First-principles data

rock-salt ScSb by r2SCAN meta-GGA → magnetic moment per atom 0.00 μB/atom
non-crystalline Bi$_{0.58}$W$_{0.18}$Nb$_{0.12}$Ta$_{0.12}$O$_{2.01}$ by r2SCAN+rVV10 (remark: a learned potential made the glass) → harmonic specific heat at 100 K 0.139 J/g·K, harmonic specific heat at 150 K 0.187 J/g·K, harmonic specific heat at 200 K 0.223 J/g·K, harmonic specific heat at 250 K 0.250 J/g·K, harmonic specific heat at room temperature 0.269 J/g·K, harmonic specific heat at 400 K 0.295 J/g·K
AgPSe$_4$ (C2/c, monoclinic) by r2SCAN + spin-orbit coupling → valence-band spin splitting 0.00 meV, spin-splitting parameter α of the valence band 0.00 eV Å, energy separation of the spin-split conduction bands 0.00 meV, conduction band spin splitting parameter α$_c$ 0.00 eV Å
ordered MoTe$_{1.25}$Se$_{0.5}$S$_{0.25}$, 2D slab by DFT (PBEsol) → mixing energy relative to isostructural Mo$_2$SeS$_3$ and Mo$_2$Te$_3$Se sheets -0.180 meV/atom
TiO$_2$(100) [P4$_2$/mnm] covered by chalcopyrite AgGaTe$_2$(110) by r2SCAN+rVV10 with HSE06 band edges → valence band discontinuity ΔE$_v$ (positive if higher in AgGaTe$_2$) 2.94 eV, conduction band discontinuity ΔE$_c$ (positive if higher in AgGaTe$_2$) 0.626 eV
GaCoNd$_3$Se$_7$ (P6$_3$, hexagonal) by r2SCAN meta-GGA (remark: 4f levels left out) → energy above the convex hull 12 meV/atom, crystallographic density D$_x$ 6.19 g cm⁻³, net moment of the non-4f electrons 0.00 μB per formula unit
Zr$_3$Ca$_5$F$_{22}$ (P2$_1$2$_1$2, orthorhombic) by r2SCAN meta-GGA → energy above the convex hull 0.0 meV/atom, energy of cohesion 5.74 eV/atom, crystallographic density D$_x$ 4.06 g cm⁻³
zircon-type VScO$_4$ (I4$_1$/amd, tetragonal), p-type carriers by r2SCAN + spin-orbit coupling → maximum S²σ/τ at room temperature 9.8 ×10¹⁰ W/(m K² s), maximum S²σ/τ at 600 K 27 ×10¹⁰ W/(m K² s), maximum S²σ/τ at 900 K 42 ×10¹⁰ W/(m K² s)